{"formula": "intermetallic Rh2ZnPdBi8", "sg": "#69", "xc": "r2SCAN+D3(BJ)-ATM", "calculated band gap [eV]": 0.00}
{"formula": "Sr2Ru2GeN", "sg": "#71", "xc": "r2SCAN", "mean Bader charge (Sr) [e]": 1.38, "mean Bader charge (Ru) [e]": -0.51, "mean Bader charge (Ge) [e]": -0.40, "mean Bader charge (N) [e]": -1.34}